First-principles data

Calculations on Li3AgCl4 [Pmn21] with DFT-r2SCAN yield a density of states effective mass for electrons of 0.51 mₑ, a conduction-band effective DOS at 300 K of 9.2e+18 cm^-3, a ΔE to next CB of 1.27 eV, a m_h* of 4.4 mₑ, a m_dh* of 17 mₑ and a valence band effective density of states N_v at 300 K of 1.8e+21 cm^-3.

Calculations on Nb₃O₇F [Cmmm] with DFT-r2SCAN yield a density of states effective mass for electrons of 1.3 mₑ, a conduction-band effective DOS at 300 K of 3.7e+19 cm^-3, a ΔE to next CB of 0.17 eV, a m_h* of 2.2 mₑ, a m_dh* of 3.9 mₑ and a valence band effective density of states N_v at 300 K of 2e+20 cm^-3.

Calculations on NaMoO(P₂O₇) [P2₁2₁2₁] with r2SCAN+U yield a density of states effective mass for electrons of 22 mₑ, a conduction-band effective DOS at 300 K of 2.6e+21 cm^-3, a ΔE to next CB (same spin) of 0.00 eV, a m_h* of 6.7 mₑ, a m_dh* of 15 mₑ and a valence band effective density of states N_v at 300 K of 1.5e+21 cm^-3.

With r2SCAN+rVV10, we obtain for OsICl₆ [C2/m] a density of states effective mass for electrons of 2.9 mₑ, a conduction-band effective DOS at 300 K of 1.2e+20 cm^-3, a ΔE to next CB (same spin) of 0.31 eV, a m_h* of 1.4 mₑ, a m_dh* of 1.4 mₑ and a valence band effective density of states N_v at 300 K of 4e+19 cm^-3.

Calculations on Eu2SiO4(CO3) [P-1] with DFT-r2SCAN yield a density of states effective mass for electrons of 11 mₑ, a conduction-band effective DOS at 300 K of 9e+20 cm^-3, a ΔE to next CB (same spin) of 0.07 eV, an energy distance to the bottom of the conduction band of opposite spin of 3.92 eV, a m_h* of 5.7 mₑ and a m_dh* of 3.5 mₑ.

With DFT-r2SCAN, we obtain for Li₇N₂I [R3m] a density of states effective mass for electrons of 0.34 mₑ, a conduction-band effective DOS at 300 K of 5e+18 cm^-3, a ΔE to next CB of 1.76 eV, a m_h* of 31 mₑ, a m_dh* of 27 mₑ and a valence band effective density of states N_v at 300 K of 3.6e+21 cm^-3.

Calculations on Cs₃Hg₂Br₅Cl₂ [I4/mmm] with r2SCAN+rVV10 yield a density of states effective mass for electrons of 0.47 mₑ, a conduction-band effective DOS at 300 K of 8.1e+18 cm^-3, a ΔE to next CB of 1.66 eV, a m_h* of 0.54 mₑ, a m_dh* of 1.5 mₑ and a valence band effective density of states N_v at 300 K of 4.7e+19 cm^-3.

Calculations on CuC3N2H4Cl3 [P-1] with r2SCAN+rVV10 yield a density of states effective mass for electrons of 12 mₑ, a conduction-band effective DOS at 300 K of 1.1e+21 cm^-3, a ΔE to next CB (same spin) of 2.18 eV, a m_h* of 9.8 mₑ, a m_dh* of 7.8 mₑ and a valence band effective density of states N_v at 300 K of 5.5e+20 cm^-3.

With r2SCAN+rVV10, we obtain for SrSnS₂ [Pmn2₁] a density of states effective mass for electrons of 1.1 mₑ, a conduction-band effective DOS at 300 K of 2.9e+19 cm^-3, a ΔE to next CB of 0.01 eV, a m_h* of 0.27 mₑ, a m_dh* of 0.72 mₑ and a valence band effective density of states N_v at 300 K of 1.5e+19 cm^-3.

With r2SCAN+rVV10, we obtain for C₈H₁₀O₅ [P2₁] a density of states effective mass for electrons of 6.6 mₑ, a conduction-band effective DOS at 300 K of 4.3e+20 cm^-3, a ΔE to next CB of 0.26 eV, a m_h* of 11 mₑ, a m_dh* of 9.5 mₑ and a valence band effective density of states N_v at 300 K of 7.3e+20 cm^-3.

With r2SCAN+U, we obtain for CoV5O12 [P1] a density of states effective mass for electrons of 4.4 mₑ, a conduction-band effective DOS at 300 K of 2.3e+20 cm^-3, a ΔE to next CB (same spin) of 0.01 eV, an energy distance to the bottom of the conduction band of opposite spin of 0.29 eV, a m_h* of 2.8 mₑ and a m_dh* of 1.8 mₑ.

With r2SCAN+rVV10, we obtain for C₁₇H₂₁N [P1̄] a density of states effective mass for electrons of 13 mₑ, a conduction-band effective DOS at 300 K of 1.1e+21 cm^-3, a ΔE to next CB of 0.00 eV, a m_h* of 11 mₑ, a m_dh* of 6.7 mₑ and a valence band effective density of states N_v at 300 K of 4.4e+20 cm^-3.

With r2SCAN+rVV10, we obtain for AlSiS [R3̄m] a density of states effective mass for electrons of 1.8 mₑ, a conduction-band effective DOS at 300 K of 6e+19 cm^-3, a ΔE to next CB of 0.32 eV, a m_h* of 0.46 mₑ, a m_dh* of 1.8 mₑ and a valence band effective density of states N_v at 300 K of 5.9e+19 cm^-3.

With DFT-r2SCAN, we obtain for RbY(SO₄)₂ [P3̄] a density of states effective mass for electrons of 3.2 mₑ, a conduction-band effective DOS at 300 K of 1.5e+20 cm^-3, a ΔE to next CB of 0.13 eV, a m_h* of 10 mₑ, a m_dh* of 19 mₑ and a valence band effective density of states N_v at 300 K of 2.1e+21 cm^-3.

Calculations on C₄H₂O₄ [P2₁/m] with r2SCAN+rVV10 yield a density of states effective mass for electrons of 2.8 mₑ, a conduction-band effective DOS at 300 K of 1.2e+20 cm^-3, a ΔE to next CB of 0.00 eV, a m_h* of 1.3 mₑ, a m_dh* of 2.5 mₑ and a valence band effective density of states N_v at 300 K of 9.9e+19 cm^-3.

Calculations on KGeH₂ [P1] with DFT-r2SCAN yield a density of states effective mass for electrons of 0.97 mₑ, a conduction-band effective DOS at 300 K of 2.4e+19 cm^-3, a ΔE to next CB of 0.53 eV, a m_h* of 1.4 mₑ, a m_dh* of 2.6 mₑ and a valence band effective density of states N_v at 300 K of 1e+20 cm^-3.

Calculations on Li2HgGeO4 [I-42m] with DFT-r2SCAN yield a density of states effective mass for electrons of 0.32 mₑ, a conduction-band effective DOS at 300 K of 4.4e+18 cm^-3, a ΔE to next CB of 4.86 eV, a m_h* of 1.9 mₑ, a m_dh* of 5.3 mₑ and a valence band effective density of states N_v at 300 K of 3.1e+20 cm^-3.

Calculations on KGaUCl₆ [P3̄1c] with r2SCAN+U yield a density of states effective mass for electrons of 24 mₑ, a conduction-band effective DOS at 300 K of 3e+21 cm^-3, a ΔE to next CB (same spin) of 0.00 eV, an energy distance to the bottom of the conduction band of opposite spin of 0.89 eV, a m_h* of 5.7 mₑ and a m_dh* of 4.3 mₑ.

With r2SCAN+U, we obtain for EuCrGeO₅ [Pbam] a density of states effective mass for electrons of 28 mₑ, a conduction-band effective DOS at 300 K of 3.7e+21 cm^-3, a ΔE to next CB (same spin) of 0.00 eV, a m_h* of 11 mₑ, a m_dh* of 12 mₑ and a valence band effective density of states N_v at 300 K of 1e+21 cm^-3.

Calculations on Cs₃Dy₂TmSe₆ [C2/m] with r2SCAN+rVV10 yield a density of states effective mass for electrons of 1.1 mₑ, a conduction-band effective DOS at 300 K of 3e+19 cm^-3, a ΔE to next CB of 0.51 eV, a m_h* of 0.76 mₑ, a m_dh* of 1.5 mₑ and a valence band effective density of states N_v at 300 K of 4.5e+19 cm^-3.

With DFT-r2SCAN, we obtain for Ag2O(SeO4) [Pnnm] a density of states effective mass for electrons of 6.8 mₑ, a conduction-band effective DOS at 300 K of 4.4e+20 cm^-3, a ΔE to next CB (same spin) of 0.00 eV, a m_h* of 1.4 mₑ, a m_dh* of 2.8 mₑ and a valence band effective density of states N_v at 300 K of 1.2e+20 cm^-3.

Calculations on Y₂Se₂S [C2/m] with r2SCAN+rVV10 yield a density of states effective mass for electrons of 0.90 mₑ, a conduction-band effective DOS at 300 K of 2.1e+19 cm^-3, a ΔE to next CB of 0.33 eV, a m_h* of 1.6 mₑ, a m_dh* of 4.5 mₑ and a valence band effective density of states N_v at 300 K of 2.4e+20 cm^-3.

Calculations on BiMg2InO6 [R3] with DFT-r2SCAN yield a density of states effective mass for electrons of 0.36 mₑ, a conduction-band effective DOS at 300 K of 5.3e+18 cm^-3, a ΔE to next CB of 4.06 eV, a m_h* of 3.6 mₑ, a m_dh* of 14 mₑ and a valence band effective density of states N_v at 300 K of 1.3e+21 cm^-3.

With r2SCAN+rVV10, we obtain for C₉H₁₆N₂O₃ [P1̄] a density of states effective mass for electrons of 8.6 mₑ, a conduction-band effective DOS at 300 K of 6.3e+20 cm^-3, a ΔE to next CB of 0.01 eV, a m_h* of 21 mₑ, a m_dh* of 11 mₑ and a valence band effective density of states N_v at 300 K of 9.1e+20 cm^-3.

With r2SCAN+rVV10, we obtain for Cs₃RbAu₂As₂ [Pm] a density of states effective mass for electrons of 0.40 mₑ, a conduction-band effective DOS at 300 K of 6.3e+18 cm^-3, a ΔE to next CB of 0.77 eV, a m_h* of 1.5 mₑ, a m_dh* of 1.5 mₑ and a valence band effective density of states N_v at 300 K of 4.5e+19 cm^-3.

Calculations on RbNaZnBr₄ [P2₁/m] with r2SCAN+rVV10 yield a density of states effective mass for electrons of 0.36 mₑ, a conduction-band effective DOS at 300 K of 5.5e+18 cm^-3, a ΔE to next CB of 1.13 eV, a m_h* of 1.5 mₑ, a m_dh* of 3.1 mₑ and a valence band effective density of states N_v at 300 K of 1.3e+20 cm^-3.

With DFT-r2SCAN, we obtain for Bi(BF4)3 [P63/m] a density of states effective mass for electrons of 4.3 mₑ, a conduction-band effective DOS at 300 K of 2.3e+20 cm^-3, a ΔE to next CB of 0.00 eV, a m_h* of 12 mₑ, a m_dh* of 21 mₑ and a valence band effective density of states N_v at 300 K of 2.5e+21 cm^-3.

With DFT-r2SCAN, we obtain for K4Ti2(O2)2F8·H2O [C2/c] a density of states effective mass for electrons of 34 mₑ, a conduction-band effective DOS at 300 K of 5e+21 cm^-3, a ΔE to next CB of 0.00 eV, a m_h* of 29 mₑ, a m_dh* of 17 mₑ and a valence band effective density of states N_v at 300 K of 1.7e+21 cm^-3.

Calculations on RbAgBaBr₄ [P2₁/m] with r2SCAN+rVV10 yield a density of states effective mass for electrons of 0.39 mₑ, a conduction-band effective DOS at 300 K of 6.2e+18 cm^-3, a ΔE to next CB of 1.27 eV, a m_h* of 1.6 mₑ, a m_dh* of 4.5 mₑ and a valence band effective density of states N_v at 300 K of 2.4e+20 cm^-3.

With DFT-r2SCAN, we obtain for YGeS₃ [P2₁/c] a density of states effective mass for electrons of 2.8 mₑ, a conduction-band effective DOS at 300 K of 1.2e+20 cm^-3, a ΔE to next CB of 0.16 eV, a m_h* of 1.0 mₑ, a m_dh* of 1.5 mₑ and a valence band effective density of states N_v at 300 K of 4.6e+19 cm^-3.

With r2SCAN+rVV10, we obtain for CuC₃H₆S₃I [P1̄] a density of states effective mass for electrons of 6.3 mₑ, a conduction-band effective DOS at 300 K of 4e+20 cm^-3, a ΔE to next CB of 0.01 eV, a m_h* of 2.8 mₑ, a m_dh* of 4.1 mₑ and a valence band effective density of states N_v at 300 K of 2.1e+20 cm^-3.

With r2SCAN+rVV10, we obtain for Rb₃NdBi₂Se₆ [C2/m] a density of states effective mass for electrons of 0.85 mₑ, a conduction-band effective DOS at 300 K of 2e+19 cm^-3, a ΔE to next CB of 0.78 eV, a m_h* of 1.1 mₑ, a m_dh* of 4.6 mₑ and a valence band effective density of states N_v at 300 K of 2.5e+20 cm^-3.